Simulation summary

## trigonal Na6Mn3Cl14 [P3]
r²SCAN+U+rVV10 results
convex hull distance ΔE_hull: 43 meV per atom
mass per unit volume: 2.33 g/cm3

## wurtzite gallium nitride, In–Zn defect pair (In_Ga–Zn_Ga)
HSE06 hybrid DFT results
remark: shallow levels aren't counted
upper limit of the stable charge-state range: 0 e
minimum stable defect charge q: -1 e

## tetragonal Zr4Fe4Si7 [I4/mmm]
r2SCAN meta-GGA results
u_rms of Zr along c at 298 K: 0.054 Å
square root of the mean-square displacement (MSD) of Zr along an axis normal to c at 298 K: 0.059 Å
u_rms of Fe along c at 298 K: 0.059 Å
square root of the mean-square displacement (MSD) of Fe along an axis normal to c at 298 K: 0.058 Å
u_rms of Si along c at 298 K: 0.081 Å
square root of the mean-square displacement (MSD) of Si along an axis normal to c at 298 K: 0.064 Å

## Na2Cd(SO4)2·4H2O [P21/c]
HSE06 hybrid DFT results
calculated direct gap E_g^dir: 6.40 eV
calculated fundamental gap including spin–orbit effects: 6.32 eV

## triclinic Sm2Cu(SO4)2(TeO3)2 [P-1]
r²SCAN+U results
⟨μ_spin(Cu)⟩ including induced moments: 1 μ_B

## orthorhombic YSc2In [Immm]
r2SCAN meta-GGA results
mean net atomic charge of In from Bader analysis: -2.14 e

## trigonal TlNi2S3 [P-3m1]
r2SCAN meta-GGA results
V_zz at the Tl nucleus: -19.1 ×10²¹ V/m²
EFG asymmetry parameter η at the Tl site: 0.00
V_zz at the S nucleus: -4.18 ×10²¹ V/m²
EFG asymmetry parameter η at the S site: 0.16
magnitude of C_Q(S): 7.02 MHz
highest zero-field quadrupole resonance frequency of the S nuclei: 3.52 MHz

## Ba3Mg [P4/mmm]
r2SCAN meta-GGA results
imaginary part of the interband dielectric function at 3 eV: 5.5
imaginary part of the interband dielectric function at 5 eV: 1.7

## tetragonal Hf4AlAs [I422]
r2SCAN meta-GGA results
Fermi-level density of states: 0.33 per eV per atom

## tetragonal Ti2CuAl [P4/mmm]
r2SCAN meta-GGA results
(ρλ)_max (worst transport axis): 18.8 ×10⁻¹⁶ Ω m²
spin polarization P of the electric current: -3 %

## monoclinic Ba2SrIn2 [C2/m]
r2SCAN meta-GGA results
L* value: 75
CIELAB a*: 2
b* (CIELAB color): 4
chroma in the CIE L*a*b* colour space: 5

## orthorhombic Mg3Ga2Al [Ibam], (010) facet, 21.3 Å film
HSE06 hybrid DFT results
remark: doubtful: it includes the strain energy of another functional's geometry
surface energy γ: 0.69 J m⁻²